Q: What does DFT (r2SCAN) give for PtMo2Ti3 in P4/mmm, No. 123?
A: The wavelength of the dip in R(λ) is 420 nm and the reflectance at the dip is 48 %.

Q: What does DFT (r2SCAN) give for AlGa2Ru3 in Cmmm, No. 65?
A: The wavelength of the dip in R(λ) is 580 nm and the reflectance at the dip is 23 %.

Task: estimate the DFT (r2SCAN) result for RhWV4 in C2/m, No. 12.
Answer: wavelength of the dip in R(λ) 440 nm and reflectance at the dip 57 %

Task: estimate the DFT (r2SCAN) result for InRhNiSc in F-43m, No. 216.
Answer: wavelength of the dip in R(λ) 500 nm and reflectance at the dip 41 %

Q: What does DFT (r2SCAN) give for SnTaTiC in P-6m2, No. 187?
A: The wavelength of the dip in R(λ) is 550 nm and the reflectance at the dip is 43 %.

Task: estimate the DFT (r2SCAN) result for Gd2Ir2Be in Immm.
Answer: wavelength of the dip in R(λ) 610 nm and reflectance at the dip 45 %

Task: estimate the DFT (r2SCAN) result for tetragonal RuTa.
Answer: wavelength of the dip in R(λ) 600 nm and reflectance at the dip 49 %

Q: What does DFT (r2SCAN) give for BaSr2Al5 in P63/mmc?
A: The wavelength of the dip in R(λ) is 390 nm and the reflectance at the dip is 49 %.

Q: What does DFT (r2SCAN) give for Pt2ZrSc2 in P4/mbm, No. 127?
A: The wavelength of the dip in R(λ) is 400 nm and the reflectance at the dip is 39 %.

Q: What does DFT (r2SCAN) give for GaCuHfGe in P4/nmm, No. 129?
A: The wavelength of the dip in R(λ) is 530 nm and the reflectance at the dip is 42 %.

Q: What does DFT (r2SCAN) give for Zn5CuNi2 in I4/mmm, No. 139?
A: The wavelength of the dip in R(λ) is 610 nm and the reflectance at the dip is 38 %.

Task: estimate the DFT (r2SCAN) result for Mg3Au12Ga in P4/mmm.
Answer: wavelength of the dip in R(λ) 470 nm and reflectance at the dip 53 %